Computed values

Within PET-MAD-S 1.6 (machine-learned potential), Cd₂HgS₃ in P3m1 is found to have a cell volume (6 atoms) of 153.9 Å³ and a volume per atom of 25.64 Å³. Ta3Ni4 in I4/mmm was studied in EAM (force field) (remark: doubtful: it relaxed to a cell whose proportions differ from the given one's by over 8%), where its conventional cell volume (Z = 2) equals 189.5 Å³. Within r2SCAN+rVV10, BaCaPb in P4/nmm is found to have a cell volume (6 atoms) of 234.2 Å³. Within HISS, BeCd3SeTe3 in Cm is found to have a volume of the unit cell of 476.3 Å³ and a number of atoms in the cell of 16. Sc₄InGeN₂ in P6̄m2 was studied in DFT-r2SCAN, where its unit-cell volume equals 129.8 Å³ and its number of formula units Z equals 1. TiNbGa₂As₂ in P4mm was studied in TPSS, where its cell volume V equals 101.3 Å³, its number of formula units Z equals 1 and its volume per atom equals 16.88 Å³. VSi₂ in F222 was studied in DFT-r2SCAN, where its cell volume V equals 600.0 Å³ and its number of formula units Z equals 16. Within DFT-PBEsol, Ga₅AlN₃As₃ in P3m1 is found to have a volume of the unit cell of 197.1 Å³ and a number of atoms in the cell of 12. Li₂WO₃(TeO₃) in P2₁/c was studied in BLYP, where its cell volume (Z = 4) equals 534.4 Å³. Zr8Co3Cu in C222 was studied in DFT-r2SCAN, where its unit cell volume (Z = 2) equals 441.7 Å³. Within DFT-r2SCAN, TlNi₂Se₃ in P6̄m2 is found to have a cell volume V of 118.4 Å³ and a number of atoms in the cell of 6. Within DFT-r2SCAN, La2NiIr2 in Immm is found to have a volume of the conventional unit cell (10 atoms) of 210.1 Å³.